Computed values

rhombohedral Ca3Si9B36C [R3m], 600 K | r²SCAN | median free path ℓ of the phonons that carry heat: 150 nm | thermal-conductivity-weighted median phonon group velocity: 6.9 km/s | thermal-conductivity-weighted median phonon lifetime: 20 ps
NaMgH3 [Pnma], at 300 K | r²SCAN | median free path ℓ of the phonons that carry heat: 46 nm | thermal-conductivity-weighted median phonon group velocity: 4.0 km/s | thermal-conductivity-weighted median phonon lifetime: 8.7 ps
hexagonal NbS (niobium monosulfide) [P-6m2], 600 K | r²SCAN | median free path ℓ of the phonons that carry heat: 31 nm | thermal-conductivity-weighted median phonon group velocity: 3.3 km/s | thermal-conductivity-weighted median phonon lifetime: 9.2 ps
tetragonal zirconium platinum gallium antimonide (Zr2Pt2GaSb) [I-42d], 300 K | r²SCAN | median free path ℓ of the phonons that carry heat: 66 nm | thermal-conductivity-weighted median phonon group velocity: 2.3 km/s | thermal-conductivity-weighted median phonon lifetime: 26 ps
rhombohedral CaZr(BO3)2 (calcium zirconium borate) [R-3], 600 K | r²SCAN | median free path ℓ of the phonons that carry heat: 9.7 nm | thermal-conductivity-weighted median phonon group velocity: 3.4 km/s | thermal-conductivity-weighted median phonon lifetime: 2.4 ps
hexagonal cerium cadmium aluminum sulfide (Ce3CdAlS7) [P63], 600 K | r²SCAN | median free path ℓ of the phonons that carry heat: 16 nm | thermal-conductivity-weighted median phonon group velocity: 2.3 km/s | thermal-conductivity-weighted median phonon lifetime: 5.9 ps
Pd25Ge9 [P-3], at 300 K | r²SCAN | median free path ℓ of the phonons that carry heat: 3.6 nm | thermal-conductivity-weighted median phonon group velocity: 1.4 km/s | thermal-conductivity-weighted median phonon lifetime: 2.3 ps
orthorhombic Zn2NI [Pnma], 300 K | r²SCAN | median free path ℓ of the phonons that carry heat: 5.9 nm | thermal-conductivity-weighted median phonon group velocity: 2.1 km/s | thermal-conductivity-weighted median phonon lifetime: 2.8 ps
trigonal ordered CrSe1.5S0.5 [P3m1], 600 K | r²SCAN+rVV10 | median free path ℓ of the phonons that carry heat: 49 nm | thermal-conductivity-weighted median phonon group velocity: 2.8 km/s | thermal-conductivity-weighted median phonon lifetime: 14 ps
monoclinic Cs2Gd6N2Te7 [C2/m], 300 K | r²SCAN+rVV10 | median free path ℓ of the phonons that carry heat: 15 nm | thermal-conductivity-weighted median phonon group velocity: 1.4 km/s | thermal-conductivity-weighted median phonon lifetime: 11 ps
neodymium orthoferrite (NdFeO3), 600 K | r²SCAN+U | median free path ℓ of the phonons that carry heat: 22 nm | thermal-conductivity-weighted median phonon group velocity: 3.0 km/s | thermal-conductivity-weighted median phonon lifetime: 7.1 ps
orthorhombic Mg3SeS2 [Immm], 300 K | r²SCAN | median free path ℓ of the phonons that carry heat: 35 nm | thermal-conductivity-weighted median phonon group velocity: 3.6 km/s | thermal-conductivity-weighted median phonon lifetime: 8.8 ps